crystal, space group, theory, result
PtYP, "P-6m2, #187", DFT-HSE06, unit cell volume (3 atoms) 56.52 Å³; volume per atom 18.84 Å³
Zr2PtPd, Cmmm, DFT-PBEsol, unit cell volume (Z = 2) 143.7 Å³